First-principles data

At the HSE06 level, NiAgIn4 (P4/mmm) (remark: without LO-TO splitting) shows a highest optical phonon frequency at Γ of 184 1/cm.